The (001) surface of orthorhombic Au3Yb (Pmmn) (15.6 Å slab) was studied in MS-PBEl (remark: doubtful: it includes the strain energy of another functional's geometry), where its surface energy equals 0.85 J/m2.
Within DFT-r2SCAN, DyTaO4 (P2/c) is found to have a bulk modulus of 165 GPa.
Within HSE06 + spin-orbit coupling, tetragonal Ni4TiZr2Sb4 (I-42m) is found to have a undoped conductivity over relaxation time (a, 600 K) of 0.013 ×10¹⁸ per Ω m s, a undoped conductivity over relaxation time (a, 900 K) of 0.22 ×10¹⁸ per Ω m s, a undoped conductivity over relaxation time (c, 600 K) of 0.0098 ×10¹⁸ per Ω m s and a undoped conductivity over relaxation time (c, 900 K) of 0.16 ×10¹⁸ per Ω m s.
Within DFT-r2SCAN, cubic AlRuNiMn (F-43m) is found to have a nearest neighbours (Mn–Ni) of 2.54 Å, a nearest neighbours (Mn–Ru) of 2.54 Å and a nearest neighbours (Ni–Al) of 2.54 Å.
Within DFT-r2SCAN, CaCoRhGe2 (I-4m2) is found to have a field gradient Vzz (Ca) of -1.76 ×10²¹ V/m², a field gradient's asymmetry (Ca) of 0.00, a quadrupole coupling size (Ca) of 1.74 MHz, a highest NQR line (Ca) of 0.372 MHz, a field gradient Vzz (Co) of -2.35 ×10²¹ V/m² and a field gradient's asymmetry (Co) of 0.08.
monoclinic Zn4Ca3BaGe4 (C2/m) was studied in DFT-HSE06, where its density of states within about 0.4 eV of the Fermi level equals 0.140 states/eV per atom and its energy of mixing from BaZnGe and CaZnGe in the P63/mmc structure equals 14.59 meV/atom.
Within DFT-r2SCAN, monoclinic Np2AcO8 (C2/m) is found to have a net magnetic moment of 0.09 μB/atom.
tetragonal Ga4IrRh3La2 (P-4m2) was studied in DFT-r2SCAN, where its resistivity times mean free path along worst axis equals 24.6 ×10⁻¹⁶ Ω m².
The (010) surface of orthorhombic TaSc3N4 (Cmmm) was studied in DFT-r2SCAN, where its adsorption energy of whole H2 in r2SCAN equals -0.12 eV.
tetragonal Hg2SiSe4 (I-42m) was studied in r2SCAN+rVV10, where its lattice thermal conductivity in its best direction at 300 K by the Boltzmann equation in r2SCAN equals 0.79 W/(m K).
trigonal IrZnAgF6 (P-31c) was studied in DFT-r2SCAN, where its rms displacement along one axis at 298 K (Ag) equals 0.127 Å, its rms displacement along one axis at 298 K (Zn) equals 0.125 Å, its rms displacement along one axis at 298 K (Ir) equals 0.110 Å and its rms displacement along one axis at 298 K (F) equals 0.147 Å.
orthorhombic FeY3O6 (Cmc21) was studied in r2SCAN+U, where its electron density of states mass equals 12 m_e, its effective density of conduction states at 300 K equals 1.1e+21 per cm³, its distance to the next conduction band of its spin equals 0.00 eV, its distance to the conduction bottom of the other spin equals 1.50 eV, its hole mass equals 7.4 m_e and its hole density of states mass equals 5.2 m_e.
Within rMS-RPBEl, AgLa2Y (P4mm) is found to have a volume of 31.0 Å³/atom.
Within DFT-r2SCAN, tetragonal IrRhLaSi2 (I-4m2) is found to have a permittivity at 633 nm (ε1) of 3.7 and a permittivity at 633 nm (ε2) of 16.
Within DFT-r2SCAN, tetragonal NiCa2AsN (P4/mmm) is found to have a magnetisation of 0.013 T and a spin polarisation at Fermi level of 2 %.
monoclinic AuGeAs2 (C2/m) (at p = 5 GPa) was studied in DFT-PBEsol, where its lowest optical phonon at the zone centre (negative if imaginary) equals 57.96 cm⁻¹.
Within r2SCAN+rVV10, triclinic C10H28Cl4P4Si (P-1) is found to have an elastic constant (C24) of -0.8 GPa, an elastic constant (C25) of 0.3 GPa, an elastic constant (C26) of -0.9 GPa, an elastic constant (C34) of -1.3 GPa, an elastic constant (C35) of 3.5 GPa and an elastic constant (C36) of -0.9 GPa.
Within DFT-r2SCAN, trigonal Be8W3Nb (P3m1) is found to have an absorption of a small sphere in water (400 to 700 nm) of 11 μm²/μm³ and an absorption of a small sphere in water (700 to 1350 nm) of 3.7 μm²/μm³.
Within DFT-PBEsol, a film, in (100) orientation, of Zn2Cd3S5 (t_film ≈ 8 Å, surface ∥ parent {110}_cubic, outermost S → O) is found to have an electron affinity of 4.68 eV.
Within DFT-r2SCAN, NiSi on In2AsP(110) is found to have an interface energy of 1.17 J/m².
Within DFT-r2SCAN, rhombohedral Pt6RhLa2B (R-3m) is found to have a unscreened plasma energy of free electrons of 3.70 eV, a plasmonic quality −ε1/ε2 at 633 nm of 0.02, a sunlight absorbed by an opaque piece of 40 %, a daylight through a 10 nm film of 22 %, a width of hyperbolic range of 0.00 eV and a mean interband ε2 from 800 to 2500 nm of 43.
Within derived from r2SCAN and from the RPA on formation and cohesion (on r2SCAN's orbitals), defect chalcopyrite HgGa2Te4 (I-4) is found to have an excess of the RPA's formation energy over the functional's of 0.003 eV per atom.
Within r2SCAN+U, Sr2UAmO6 (P21/c) is found to have a hole mass (at 5° from a) of 8.0 m_e, a hole mass (at 5° from the normal to the ab plane) of 14 m_e and a hole mass (along b) of 21 m_e.
LiTl3Te2 (Ibam) was studied in r2SCAN+rVV10, where its band centre from the valence band top (filled shells, Te 5p) equals -1.97 eV.
Within r2SCAN+rVV10, orthorhombic K3I2Br (Immm) is found to have an electron mass (along c) of 0.35 m_e, an electron mass (along b) of 0.36 m_e and an electron mass (along a) of 0.37 m_e.
monoclinic AlInTeS2 (Cm) was studied in HSE06+D3(BJ) (remark: doubtful: the cell and its end members may not have kept one structure), where its energy of mixing from InAlS3 and InAlTe3 in the C2/m structure equals 56.17 meV/atom.
trigonal HfSc3C2Se2 (P3m1) was studied in DFT-r2SCAN, where its band centre from the Fermi level (filled shells, Se 4p) equals -4.22 eV.
Si3O4N2H2 (I-42m) was studied in r2SCAN+rVV10, where its net magnetic moment equals 0.00 μB/atom.
monoclinic C12H12Br2N4O3 (P21) was studied in r2SCAN+rVV10, where its mean Bader basin volume (C) equals 7.9 Å³, its mean Bader basin volume (H) equals 5.4 Å³, its mean Bader basin volume (O) equals 17.3 Å³, its mean Bader basin volume (N) equals 12.4 Å³ and its mean Bader basin volume (Br) equals 36.2 Å³.
Na3BiO4 (P2/c) was studied in DFT-r2SCAN, where its density equals 5.48 g/cm³, its energy above competing phases equals -73 meV/atom and its cohesive energy equals 3.64 eV/atom.
BaCaBr4 (P2/c) was studied in DFT-HSE06, where its calculated band gap equals 5.74 eV.
P63/mmc Zr(0001) on R-3m B(10-11) was studied in r2SCAN+rVV10 (remark: this method failed a lab check: work of separation), where its work of separation equals 4.63 J/m².